Simulation summary

| crystal | space group | case | theory | remark | result |
|---|---|---|---|---|---|
| Ca2Bi2O5 | P21/c | holes | HSE06 + spin-orbit coupling | - | absolute Seebeck coefficient S(T = 600 K) at doping level N = 1e+18 cm⁻³ 648 μV/K; absolute Seebeck coefficient S(T = 600 K) at doping level N = 1e+19 cm⁻³ 450 μV/K; absolute Seebeck coefficient S(T = 600 K) at doping level N = 1e+20 cm⁻³ 258 μV/K; absolute Seebeck coefficient S(T = 600 K) at doping level N = 1e+21 cm⁻³ 91 μV/K |
| CuInZrSe₂S | Cmcm | holes | r²SCAN + spin-orbit coupling | The undoped crystal's own electrons and holes change the coefficient by 10 μV/K or more up to 10¹⁸ per cm³ at 600 K and up to 10¹⁹ at 900 K, and the second set's often at heavier doping and lower temperature too. Those values hang on the gap, and on giving electrons and holes the same relaxation time. r2SCAN usually makes a gap too narrow. HSE06 gives these bands a gap of 0.79 eV | absolute Seebeck coefficient S(T = 600 K) at doping level N = 1e+18 cm⁻³ 285 μV/K; absolute Seebeck coefficient S(T = 600 K) at doping level N = 1e+19 cm⁻³ 322 μV/K; absolute Seebeck coefficient S(T = 600 K) at doping level N = 1e+20 cm⁻³ 174 μV/K; absolute Seebeck coefficient S(T = 600 K) at doping level N = 1e+21 cm⁻³ 76 μV/K |
| strontium palladium oxide (Sr₂PdO₃) | Immm | holes | HSE06 + spin-orbit coupling | - | absolute Seebeck coefficient S(T = 600 K) at doping level N = 1e+18 cm⁻³ 780 μV/K; absolute Seebeck coefficient S(T = 600 K) at doping level N = 1e+19 cm⁻³ 581 μV/K; absolute Seebeck coefficient S(T = 600 K) at doping level N = 1e+20 cm⁻³ 383 μV/K; absolute Seebeck coefficient S(T = 600 K) at doping level N = 1e+21 cm⁻³ 187 μV/K |
| Bi2Al4O9 | Pbam | electrons | HSE06 + spin-orbit coupling | - | absolute Seebeck coefficient S(T = 600 K) at doping level N = 1e+18 cm⁻³ -538 μV/K; absolute Seebeck coefficient S(T = 600 K) at doping level N = 1e+19 cm⁻³ -342 μV/K; absolute Seebeck coefficient S(T = 600 K) at doping level N = 1e+20 cm⁻³ -162 μV/K; absolute Seebeck coefficient S(T = 600 K) at doping level N = 1e+21 cm⁻³ -56 μV/K |
| CdIn₄Sb₄Se | R3m | holes | HSE06 + spin-orbit coupling | - | absolute Seebeck coefficient S(T = 600 K) at doping level N = 1e+19 cm⁻³ 170 μV/K; absolute Seebeck coefficient S(T = 600 K) at doping level N = 1e+20 cm⁻³ 80 μV/K |
| barium bismuth oxide (Ba₄Bi₂O) | I4/mmm | holes | r²SCAN + spin-orbit coupling | The undoped crystal's own electrons and holes change the coefficient by 10 μV/K or more up to 10¹⁸ per cm³ at 600 K and up to 10¹⁹ at 900 K, and the second set's often at heavier doping and lower temperature too. Those values hang on the gap, and on giving electrons and holes the same relaxation time. r2SCAN usually makes a gap too narrow. HSE06 gives these bands a gap of 0.48 eV | absolute Seebeck coefficient S(T = 600 K) at doping level N = 1e+18 cm⁻³ 328 μV/K; absolute Seebeck coefficient S(T = 600 K) at doping level N = 1e+19 cm⁻³ 254 μV/K; absolute Seebeck coefficient S(T = 600 K) at doping level N = 1e+20 cm⁻³ 97 μV/K; absolute Seebeck coefficient S(T = 600 K) at doping level N = 1e+21 cm⁻³ 43 μV/K |
| La₂HfN₂Se₂ | I4/mmm | negative charge carriers (e⁻) | HSE06 + spin-orbit coupling | - | absolute Seebeck coefficient S(T = 600 K) at doping level N = 1e+18 cm⁻³ -546 μV/K; absolute Seebeck coefficient S(T = 600 K) at doping level N = 1e+19 cm⁻³ -348 μV/K; absolute Seebeck coefficient S(T = 600 K) at doping level N = 1e+20 cm⁻³ -159 μV/K; absolute Seebeck coefficient S(T = 600 K) at doping level N = 1e+21 cm⁻³ -55 μV/K |
| Cu₂HgGeSe₃S | Cm | negative charge carriers (e⁻) | r²SCAN + spin-orbit coupling | The undoped crystal's own electrons and holes change the coefficient by 10 μV/K or more up to 10¹⁸ per cm³ at 300 K, up to 10¹⁹ at 600 K and up to 10¹⁹ at 900 K, and the second set's often at heavier doping and lower temperature too. Those values hang on the gap, and on giving electrons and holes the same relaxation time. r2SCAN usually makes a gap too narrow. HSE06 gives these bands a gap of 0.58 eV | absolute Seebeck coefficient S(T = 600 K) at doping level N = 1e+18 cm⁻³ -70 μV/K; absolute Seebeck coefficient S(T = 600 K) at doping level N = 1e+19 cm⁻³ -103 μV/K; absolute Seebeck coefficient S(T = 600 K) at doping level N = 1e+20 cm⁻³ -97 μV/K |
| Ag6SbAsS6 | R3 | holes | r²SCAN + spin-orbit coupling | - | absolute Seebeck coefficient S(T = 600 K) at doping level N = 1e+18 cm⁻³ 519 μV/K; absolute Seebeck coefficient S(T = 600 K) at doping level N = 1e+19 cm⁻³ 323 μV/K; absolute Seebeck coefficient S(T = 600 K) at doping level N = 1e+20 cm⁻³ 144 μV/K; absolute Seebeck coefficient S(T = 600 K) at doping level N = 1e+21 cm⁻³ 36 μV/K |
| Sr2P2Se6 | P21/c | holes | r²SCAN + spin-orbit coupling | - | absolute Seebeck coefficient S(T = 600 K) at doping level N = 1e+18 cm⁻³ 716 μV/K; absolute Seebeck coefficient S(T = 600 K) at doping level N = 1e+19 cm⁻³ 518 μV/K; absolute Seebeck coefficient S(T = 600 K) at doping level N = 1e+20 cm⁻³ 322 μV/K; absolute Seebeck coefficient S(T = 600 K) at doping level N = 1e+21 cm⁻³ 136 μV/K |
| loellingite iron diarsenide | - | holes | HSE06 + spin-orbit coupling | - | absolute Seebeck coefficient S(T = 600 K) at doping level N = 1e+18 cm⁻³ 609 μV/K; absolute Seebeck coefficient S(T = 600 K) at doping level N = 1e+19 cm⁻³ 413 μV/K |
| In2Se5 | Cc | holes | HSE06 + spin-orbit coupling | - | absolute Seebeck coefficient S(T = 600 K) at doping level N = 1e+18 cm⁻³ 687 μV/K; absolute Seebeck coefficient S(T = 600 K) at doping level N = 1e+19 cm⁻³ 489 μV/K; absolute Seebeck coefficient S(T = 600 K) at doping level N = 1e+20 cm⁻³ 293 μV/K; absolute Seebeck coefficient S(T = 600 K) at doping level N = 1e+21 cm⁻³ 109 μV/K |